Simulation summary

crystal, space group, theory, remark, result
hexagonal LaAu4Sn, No. 191, DFT-HSE06, -, cell volume (6 atoms) 133.9 Å³
rhombohedral NaInS2, No. 166, SevenNet-l3i5 (machine-learned potential), -, "unit cell volume (hexagonal axes, 12 atoms) 259.3 Å³"
orthorhombic Ge2CN4, No. 41, MS0, -, volume of the unit cell 402.5 Å³; number of formula units Z 4
tetragonal LaYAl2O6, No. 123, MACE-MPA-0+D3(BJ) (machine-learned potential), -, volume of the conventional unit cell (Z = 1) 104.7 Å³
hexagonal CaZnC4, No. 191, r2SCAN+rVV10, -, unit cell volume 167.8 Å³; number of formula units Z 2
SnS, P3m1, DFT (LDA), doubtful: it relaxed to a cell whose proportions differ from the given one's by over 8%, volume of the unit cell 48.47 Å³; number of atoms in the cell 2
orthorhombic CuRu2O6, No. 60, r2SCAN+U, -, unit-cell volume 379.4 Å³; number of atoms in the cell 36
monoclinic La4PdPt3Si4, No. 5, DFT-r2SCAN, -, unit cell volume (24 atoms) 534.3 Å³